First-principles data

Q: What does r2SCAN+rVV10 give for TlBaAsS4 (P21/m)?
A: The per-axis rms displacement of Tl atoms from equilibrium at 0 K is 0.049 angstrom, the per-axis rms displacement of Ba atoms from equilibrium at 0 K is 0.043 angstrom, the per-axis rms displacement of As atoms from equilibrium at 0 K is 0.044 angstrom and the per-axis rms displacement of S atoms from equilibrium at 0 K is 0.061 angstrom.

Q: What does GGA-PBEsol give for Sr2IrCuO6 (I4/m) (remark: not the ground state)?
A: The average volume per atom is 12.1 Å³ per atom.

Q: What does r²SCAN give for Yb3Pd4 (R-3, No. 148)?
A: The dNN(Pd–Pd) is 2.85 angstrom and the first-neighbor distance r(Yb–Pd) is 2.85 angstrom.

Task: estimate the r²SCAN result for RhAsTe (Pca21, No. 29).
Answer: Rh 4d electron count per atom (filled states) 8.2, normalized first moment of the occupied Rh 4d projected density of states about the VBM -2.64 eV, As 4s electron count per atom (filled states) 1.7, normalized first moment of the occupied As 4s projected density of states about the VBM -10.87 eV, As 4p electron count per atom (filled states) 3.4 and normalized first moment of the occupied As 4p projected density of states about the VBM -3.27 eV

Task: estimate the r2SCAN+rVV10 with HSE06 band edges result for a nitrogen dopant on a sulfur site in GdFeO3-type BaZrS3 (Wyckoff 4c, x = 0.5, y = 0.25, z = 0.56).
Answer: E_ZPL (electron capture, initial charge 0) 1.12 eV, relaxation energy for electron capture in charge state 0 0.45 eV, average vibrational quantum for electron capture by a centre of charge 0 27 meV, lower limit on the Huang–Rhys factor for electron capture by a center of charge 0 16.6, classical energy barrier to non-radiative electron capture by the defect in charge state 0 0.24 eV and free-to-bound emission peak (radiative electron capture, initial q = 0) 0.66 eV

Task: estimate the PET-OMAD-S (machine-learned potential) result for Hf3Pt3Ge2C (I-4m2) (on the lattice of Ti3Pt3Ge2C).
Answer: min. optical phonon freq. at Γ (imag. as negative) 19.56 cm^-1

Q: What does r²SCAN give for Ta2Nb4Ga3C3 (C2/c, No. 15)?
A: The ħω_p is 4.32 eV, the square root of the mean-square Fermi velocity is 5.00 ×10⁵ m/s, the ρ0λ product is 14.4 ×10⁻¹⁶ Ω m², the ωp,min is 2.52 eV, the highest plasma frequency ωp in any direction is 4.99 eV and the best-axis ρλ is 11.2 ×10⁻¹⁶ Ω m².

Task: estimate the r2SCAN+rVV10 and r2SCAN result for SrLaAgTe3 (Cmcm).
Answer: frequency of the strongest Raman-active phonon 133 cm^-1, integrated intensity of the strongest Raman line as a percentage of the total 33, absolute Raman efficiency of the dominant peak 1100 ×10⁻⁹ per cm per sr, total Raman scattering efficiency 3300 ×10⁻⁹ per cm per sr and average electronic contribution to the dielectric constant 7.68

Task: estimate the r²SCAN result for Sr2YRhO6 (P21/c).
Answer: principal EFG component Vzz at the Rh site -2.16 ×10²¹ V/m² and asymmetry parameter of the electric field gradient at Rh 0.76

Q: What does HSE give for a chromium vacancy defect in RbGaCr2O8 (C2/m, No. 12)?
A: The E(+/2+) - E_VBM is 0.84 eV, the E_CBM - E(+/2+) is 2.92 eV, the E(0/+) - E_VBM is 2.82 eV, the E_CBM - E(0/+) is 0.94 eV, the E(-/0) - E_VBM is 3.53 eV and the E_CBM - E(-/0) is 0.23 eV.

Task: estimate the r2SCAN+rVV10 result for Ba4SnTe5 (I4/mmm).
Answer: formation energy relative to the convex hull 48 meV atom⁻¹, crystal binding energy relative to isolated atoms 4.19 eV per atom, D_calc 5.27 g/cm³ and formation energy with SOC -1.692 eV per atom

Q: What does HSE give for TlAg2RuF8 (P2/m)?
A: The theoretical band-gap energy is 0.26 eV.